Calculated properties

Compound & Space group & System & Functional & Remark & Result \\
\hline
Pt3Ag2 & P-3m1 & - & r²SCAN & - & interband part of Im ε(ω) at a photon energy of 3 eV 10; interband part of Im ε(ω) at a photon energy of 5 eV 5.3 \\
MnW$_{2}$B$_{2}$ & #127 & double counting: fixed, bands: r2scan, kelvin: 600 & r2SCAN+DMFT at 600 K with a fixed double counting & - & spectral weight on magnetic ions normalised to the total at the poorer edge of the DMFT energy gap, assigned 0 if there is no gap or a broad band sets it 0.00 % \\
AlBiBaS$_{4}$ & #11 & - & r2SCAN shifted to the HSE06 gap+SOC & - & n (E ∥ b, λ = 589 nm) 2.88; n(589 nm) for E ⊥ bc 2.96; refractive index at 589 nm for light polarized along c 2.97 \\
Ir$_{2}$Y$_{7}$Te$_{2}$ & #44 & - & r²SCAN & - & L* value 68; color coordinate a* 6; b* (CIELAB color) 4; C* (CIELAB color) 7 \\
MnAu2Br6 & C2/c & - & r2SCAN+U+rVV10 & - & unscreened plasma frequency 1.47 eV; Fermi velocity v$_{F}$ (rms) 2.12 ×10⁵ m/s; figure of merit ρ$_{0λ}$ 52.5 ×10⁻¹⁶ Ω m²; lowest Drude plasma frequency 0.34 eV; maximum plasma frequency 2.31 eV; product of resistivity and electron mean free path along the most favourable axis 22.0 ×10⁻¹⁶ Ω m² \\
Ga$_{2}$RuNi$_{9}$ & #123 & - & r²SCAN & - & real dielectric function ε$_{1}$(633 nm) -15; imaginary relative permittivity (2nk) at 633 nm 28 \\
PbLiAs & #129 & - & r²SCAN & - & formation energy per atom -0.44 eV atom⁻¹ \\
Cs3K2AgSb2 & R-3m & -1.2% biaxial strain in the (10-10) plane & r²SCAN & doubtful & directionally averaged hole effective mass (harmonic mean) 1.221 mₑ \\
IrMgAs & #62 & - & r²SCAN & - & dip position in the reflection spectrum 570 nm; reflectance R(λ$_{dip}$) 39 % \\
Sc6PtCu5 & Cmmm & - & r²SCAN & - & unscreened free-carrier plasma energy ħω_p 4.25 eV; smallest eigenvalue of the unscreened plasma frequency tensor 3.92 eV; lowest plasmon energy 12.99 eV; −ε$_{1}$/ε$_{2}$ at 633 nm 0.55; solar-weighted absorptance of an optically thick sample 40 %; light transmittance τ$_{v}$ of a 10 nm layer 54 % \\
interface of K$_{0.5}$Ag$_{0.5}$NbO$_{3}$ with LaAlO$_{3}$, coherently strained to (001)-oriented NdGaO$_{3}$ & - & - & a dielectric-dependent hybrid+SOC & this method failed a lab check: barrier for electrons & conduction-band edge of LaAlO$_{3}$ above that of K$_{0.5}$Ag$_{0.5}$NbO$_{3}$ 2.391 eV \\
KDP (KH$_{2}$PO$_{4}$) & #43 & - & r²SCAN & - & theoretical nonpolar reference bandgap 6.45 eV \\